First-principles data

Q: What does rev-vdW-DF2 give for trigonal Al8C5S2 (space group No. 164)?
A: The enthalpy of formation is -0.4 eV per atom.

Task: estimate the r2SCAN+rVV10 result for an YH2 (110) (Fm-3m)/Ta2N (10-10) (P-31m) junction.
Answer: work per unit area to separate the interface into two free surfaces 2.71 J m-2, shortest film–substrate distance 1.89 Å and work function difference (YH2 minus Ta2N) -2.46 eV

Q: What does PBE+D3 give for NbF5 (space group C2/m)?
A: The enthalpy of formation is -3.1 eV per atom.
In the lab, it shows a formation enthalpy of -1813.8 kJ/mol (298 K).

Q: What does r2SCAN+rVV10 give for monoclinic HfGeBr6 (space group No. 12)?
A: The hull distance is 52 meV atom⁻¹, the cohesive energy is 3.62 eV per atom, the calculated density is 4.99 g/cm^3 and the formation energy with SOC is -1.161 eV per atom.

Task: estimate the DFT-HSE06 result for GdO2 (space group C2/m).
Answer: calculated smallest valence-to-conduction band separation at the same k-point 5.74 eV

Task: estimate the DFT-r2SCAN result for tetragonal In3Ni12Sb (space group No. 123).
Answer: magnetization M 0.0 μ_B/atom

Q: What does r2SCAN+rVV10 give for trigonal WNbSe2Te2 (space group No. 156)?
A: The cell parameter a is 3.502 Å, the cell parameter along the c axis is 27.19 Å, the calculated density is 7.935 g/cm^3, the mean NN distance is 2.650 Å, the shortest center-to-vertex distance in the Te coordination polyhedron is 2.718 Å and the distance from Te to its farthest first-shell neighbor is 2.794 Å.

Task: estimate the r2SCAN+rVV10 with HSE06 band edges result for a native selenium interstitial in tetragonal ordered Mg0.5Cd0.5Se (space group No. 115) (under the most favorable growth conditions for the defect).
Answer: charge-state +2 formation energy (EF at the VB maximum) 1.13 eV, charge-state +1 formation energy (EF at the VB maximum) 1.06 eV, charge-state 0 formation energy (EF at the VB maximum) 1.49 eV, charge-state -1 formation energy (EF at the VB maximum) 4.47 eV and charge-state -2 formation energy (EF at the VB maximum) 6.78 eV

Task: estimate the DFT-r2SCAN result for tetragonal Hf5N4 (space group No. 87) (-3.6% equibiaxial strain in (110)).
Answer: calculated bandgap 0.0 eV

Task: estimate the DFT-r2SCAN result for tetragonal ordered Zr0.5Ti0.5CuGe2 (space group No. 99).
Answer: magnitude of e²qQ/h at the Ti site 8.00 MHz, max. NQR freq. (Ti) 1.71 MHz, EFG Vzz (Cu) 1.02 ×10²¹ V/m², electric field gradient asymmetry η at the copper nucleus 0.85, magnitude of e²qQ/h at the Cu site 5.41 MHz and max. NQR freq. (Cu) 3.01 MHz

Q: What does DFT-HSE06 give for the (110) tetragonal Zn5Hf4Ca surface (space group No. 123) (d_slab = 7.0 Å) (remark: doubtful: it includes the strain energy of another functional's geometry)?
A: The surface formation energy is 1.5 J m-2.

Q: What does DFT-r2SCAN give for tetragonal Ga2Mg6La (space group No. 123)?
A: The average net Bader charge per La atom is 1.39 e, the average net Bader charge per Mg atom is 0.56 e and the average net Bader charge per Ga atom is -2.38 e.

Q: What does r2SCAN+U+rVV10 give for monoclinic CoC4O4·4H2O (space group No. 15)?
A: The energy offset ΔE to the next same-spin valence band is 0.03 eV.

Task: estimate the DFT-r2SCAN result for BaAl(PO4)2 (space group P-3m1).
Answer: slope of ln(magnetic moment) vs. ln(volume) 0.15 and B 73.8 GPa

Q: What does r2SCAN+rVV10 give for tetragonal Sn2Cs3Br5Cl2 (space group No. 139)?
A: The mean atomic volume is 40 A^3/atom.

Q: What does DFT-r2SCAN give for tetragonal PdTi2Si2 (space group No. 127) (remark: doubtful)?
A: The phonon resistivity ρph perpendicular to c at room temperature is 51.79 μΩ cm, the c-axis electron-phonon resistivity at room temperature is 86.57 μΩ cm, the electron-phonon interaction constant lambda is 0.275 and the electronic mean free path at room temperature is 5.107 nm.

Task: estimate the DFT-r2SCAN result for Ni3Sn-type Ni3Zr.
Answer: EFG Vzz (Zr) -3.21 ×10²¹ V/m², electric field gradient asymmetry η at the zirconium nucleus 0.00, magnitude of e²qQ/h at the Zr site 13.7 MHz, max. NQR freq. (Zr) 4.10 MHz, EFG Vzz (Ni) 3.30 ×10²¹ V/m² and electric field gradient asymmetry η at the nickel nucleus 0.90

Task: estimate the r2SCAN+rVV10 result for orthorhombic Fe2RbSe3 (space group No. 63) (T = 300 K).
Answer: lattice thermal conductivity along the a axis within a single 100 nm grain 0.50 W/m-K, intragranular κ_lat along the b axis (grain size 100 nm) 0.36 W/m-K and lattice thermal conductivity along the c axis within a single 100 nm grain 2.2 W/m-K

Q: What does DFT-r2SCAN give for Sc2AlSnC (space group P4/mmm)?
A: The EFG Vzz (Sc) is -8.69 ×10²¹ V/m², the electric field gradient asymmetry η at the scandium nucleus is 0.12, the magnitude of e²qQ/h at the Sc site is 46.2 MHz, the max. NQR freq. (Sc) is 9.89 MHz, the EFG Vzz (Al) is -4.93 ×10²¹ V/m² and the electric field gradient asymmetry η at the aluminum nucleus is 0.00.

Task: estimate the DFT-r2SCAN result for rhombohedral MoTi3C4 (space group No. 166).
Answer: number of electrons in occupied 3d states per Ti atom 2.7, titanium 3d band centre (filled states only, Fermi level at zero) -3.69 eV, number of electrons in occupied 4d states per Mo atom 4.9, number of electrons in occupied 2p states per C atom 3.3 and carbon 2p band centre (filled states only, Fermi level at zero) -3.89 eV

Task: estimate the r2SCAN+rVV10 result for a CsH (111) (Fm-3m)/InSbS3 (001) (Pnma) junction.
Answer: work per unit area to separate the interface into two free surfaces 0.19 J m-2, shortest film–substrate distance 3.70 Å and dipole-induced potential shift at the interface -2.02 eV

Q: What does r2SCAN+rVV10 give for P-62m TaN(11-20) on Im-3m Cr(100)?
A: The shortest film–substrate distance is 2.01 Å.

Q: What does r2SCAN+rVV10 give for BaAu2BiP (space group P21/m)?
A: The nearest-neighbour Au–P distance is 2.38 Å, the nearest-neighbour Au–Bi distance is 2.80 Å and the nearest-neighbour Ba–P distance is 3.22 Å.

Q: What does r2SCAN+rVV10 with dielectric-dependent hybrid r2SCAN band edges give for the CdSnP2 (101) (I-42d)/AgAlSe2 (101) (I-42d) heterointerface (remark: this method missed its lab check)?
A: The conduction band offset (CdSnP2 relative to AgAlSe2) is -1.00 eV.

Q: What does r2SCAN with HSE06 band edges give for interstitial H in Ta4Co5As5 (space group I-4) (in the growth that favours it most)?
A: The formation energy with the Fermi level at midgap is 1.04 eV.

Q: What does r2SCAN with HSE06 band edges give for an arsenic substitutional on sulfur in trigonal lithium hexathiohypodiphosphate (space group No. 164) (Wyckoff 6i, at 0.23 0.77 0.24 in direct coordinates)?
A: The (1−/0) thermodynamic transition level above the valence band edge is 1.80 eV and the (1−/0) thermodynamic transition level below the conduction band edge is 1.92 eV.

Q: What does r2SCAN with HSE06 band edges give for Li on Zn's site in BaZn(CO3)F2 (space group P63/m) (remark: further charges may be stable)?
A: The E_ZPL (electron capture, initial charge 0) is 5.41 eV, the relaxation energy for electron capture in charge state 0 is 1.60 eV, the ⟨ħω⟩ (e⁻ capture, initial q = 0) is 85 meV, the lower bound to the Huang-Rhys S factor for electron capture at a centre in charge state 0 is 18.7, the classical barrier for nonradiative electron capture in the 0 charge state is 2.27 eV and the emission peak energy for radiative electron capture in charge state 0 is 3.81 eV.

Q: What does DFT-r2SCAN give for KCuZnTiSe3S (space group Ama2)?
A: The mean atomic volume is 26 A^3/atom.

Task: estimate the r2SCAN+rVV10 result for Fm-3m Ir(110) on P63/mcm Zr5Si3(10-10), fit 3.
Answer: work per unit area to separate the interface into two free surfaces 6.14 J m-2, shortest film–substrate distance 2.33 Å and work function difference (Ir minus Zr5Si3) 1.21 eV

Q: What does DFT-HSE06 give for trigonal HfPbCl6 (space group No. 163)?
A: The calculated smallest valence-to-conduction band separation at the same k-point is 4.98 eV, the calculated Eg^SOC is 4.54 eV and the calculated Eg^dir (with SOC) is 4.56 eV.

Task: estimate the DFT-r2SCAN result for rhombohedral AIS (space group No. 166).
Answer: B0 76 GPa
Experimentally, AgInS2 (chalcopyrite, I-42d) has a bulk modulus of 54.1 GPa.

Q: What does r2SCAN+rVV10 give for Pb2TeI2 (space group P-3m1)?
A: The enthalpy of formation is -0.6 eV per atom.